DFT results

- Pb2O3 in P21/c: r2SCAN meta-GGA shear modulus G 37 GPa, Young modulus 96 GPa
- TlCeS$_2$ in R$\bar{3}$m: HSE06 hybrid DFT calculated bandgap energy 2.54 eV
- Cd2SSe in Pmmn, (100) surface, 9.7 Å film: DFT-LDA density of electronic states g(E) within roughly 0.2 eV on either side of the Fermi level 0.252 states/eV per atom
- Nb2MnRu in P4/mmm: r2SCAN meta-GGA real permittivity ε′ at 633 nm 17, dielectric loss factor ε″ at 633 nm wavelength 32
- cadmium tetraphosphide in P2$_1$/c: HSE06 hybrid DFT calculated bandgap energy 1.03 eV [experiment: band gap 1.0 eV (monoclinic)]
- La$_4$Rh$_7$Sb$_6$ in Im$\bar{3}$m: r2SCAN meta-GGA average atomic basin volume of lanthanum from Bader analysis 20.3 Å3, average atomic basin volume of rhodium from Bader analysis 20.1 Å3, average atomic basin volume of antimony from Bader analysis 23.6 Å3
- Be$_2$GeO$_4$ in I$\bar{4}$2m: r2SCAN meta-GGA cell volume per atom 9.1 Å³/atom
- V$_2$Al in I4/mmm: r2SCAN meta-GGA ΔH$_f$ -0.23 eV per atom
- RbAgS in P63/mmc: PET-OMAD-S (machine-learned potential) incompressibility 36 GPa
- ScZrCoZn in F$\bar{4}$3m: DFT (PBEsol) ΔH$_f$ -0.29 eV per atom
- ordered Si$_{0.125}$Ge$_{0.875}$ in P$\bar{4}$m2, pressure: 2 GPa: r2SCAN meta-GGA (remark: without LO-TO splitting) highest phonon wavenumber at q = 0 (without LO–TO splitting) 409 1/cm
- YInSc2Te2 in P4mm, -0.8% biaxial strain in the (001) plane: HSE06 hybrid DFT density of electronic states g(E) within roughly 0.2 eV on either side of the Fermi level 0.703 states/eV per atom
- HfZnGa in Imma: r2SCAN meta-GGA Ga 4p electron count per atom (filled states) 2.8, centroid of the occupied Ga 4p PDOS (E$_F$ = 0) -3.77 eV
- TaFe$_3$ in Fm$\bar{3}$m: r2SCAN meta-GGA small-sphere absorption in water over the 400–700 nm range 13 μm²/μm³, small-sphere absorption in water over the 700–1350 nm range 5.7 μm²/μm³
- BaErCuSe$_3$ in Cmcm: r²SCAN+rVV10 valence-band separation E$_{v1}$ − E$_{v2}$ 0.03 eV
- CaTiSi$_2$O$_7$ in C2: r2SCAN meta-GGA stiffness matrix element C$_{11}$ 298 GPa, stiffness matrix element C$_{12}$ 99.5 GPa, stiffness matrix element C$_{13}$ 120 GPa, stiffness matrix element C$_{22}$ 222 GPa, stiffness matrix element C$_{23}$ 127 GPa, stiffness matrix element C$_{33}$ 257 GPa
- GaTi$_4$N$_3$ in P6$_3$/mmc: r2SCAN meta-GGA real permittivity ε′ at 633 nm -11, dielectric loss factor ε″ at 633 nm wavelength 30
- SiO$_2$(100) [I$\bar{4}$2d] on ScF$_3$(110): r²SCAN+rVV10 shortest distance across the interface 1.62 Å
- AgAsS in Pnma: HSE06 + spin-orbit coupling S (undoped, τ ∝ 1/DOS, 300 K) 380 μV/K, S (undoped, τ ∝ 1/DOS, 600 K) 204 μV/K, S (undoped, τ ∝ 1/DOS, 900 K) 116 μV/K
- Li6Sn2O7 in P-1: r2SCAN meta-GGA shear modulus G 58 GPa, Young modulus 144 GPa
- wurtzite gallium mononitride, B–Mn complex ($\mathrm{B_{Ga}}$–$\mathrm{Mn_{Ga}}$): HSE06 hybrid DFT E(2+/1+) - E$_{VBM}$ 0.64 eV, E$_{CBM}$ - E(2+/1+) 2.56 eV, E(1+/0) - E$_{VBM}$ 0.87 eV, E$_{CBM}$ - E(1+/0) 2.33 eV, E(0/1-) - E$_{VBM}$ 1.65 eV, E$_{CBM}$ - E(0/1-) 1.55 eV
- Au3SnP7 in P21/m, at 300 K: r2SCAN meta-GGA cubic-to-harmonic force ratio in percent at classical thermal displacements 17, percent of heat-carrying phonon scattering due to four-phonon processes 11, coherences' conductivity κ$_C$ as a percentage of total lattice thermal conductivity 7
- sulfurous oxychloride in P2$_1$/c: r²SCAN+rVV10 stiffness matrix element C$_{44}$ 6.4 GPa, stiffness matrix element C$_{55}$ 4.1 GPa, stiffness matrix element C$_{66}$ 7.7 GPa, stiffness matrix element C$_{15}$ 1.6 GPa, stiffness matrix element C$_{25}$ -1.4 GPa, stiffness matrix element C$_{35}$ -1.0 GPa
- NbS$_2$Cl$_2$ in C2/m, constrained to the NbSe$_2$Cl$_2$ lattice: r²SCAN+D3(BJ) (remark: without LO-TO splitting) highest phonon wavenumber at q = 0 (without LO–TO splitting) 596 1/cm